Q: What does SG4 give for Hf2N2S (I4/mmm) (remark: doubtful)?
A: The CBM effective mass is 0.31 m_0.

Task: estimate the r2SCAN result for Y2SbO2 (I4/mmm).
Answer: density of states within about 0.2 eV of the Fermi energy 0.127 states/eV per atom, free-carrier plasma energy averaged over all directions 4.766 eV, free-carrier plasma energy in the ab plane 5.833 eV, Drude plasma energy ħω_p along the c axis 0.314 eV, directionally averaged resistivity–mean free path product 24.97 10⁻¹⁶ Ω m² and basal-plane ρλ 16.67 10⁻¹⁶ Ω m²

Task: estimate the r²SCAN+rVV10 result for a-ZnO-Ga<sub>2</sub>O<sub>3</sub>-SnO<sub>2</sub> (24.2 mol% Ga<sub>2</sub>O<sub>3</sub> and 9.9 mol% SnO<sub>2</sub>, balance ZnO) (remark: a learned potential made the glass).
Answer: isochoric specific heat capacity from harmonic phonons at 100 K 0.215 J/g·K, isochoric specific heat capacity from harmonic phonons at 150 K 0.311 J/g·K, isochoric specific heat capacity from harmonic phonons at 200 K 0.384 J/g·K, isochoric specific heat capacity from harmonic phonons at 250 K 0.439 J/g·K, isochoric specific heat capacity from harmonic phonons at 300 K 0.478 J/g·K and isochoric specific heat capacity from harmonic phonons at 400 K 0.529 J/g·K

Q: What does r²SCAN+U give for SrNiO3 (Pm-3m)?
A: The average Bader charge of Sr is 1.63 e, the average Bader charge of Ni is 1.51 e and the average Bader charge of O is -1.05 e.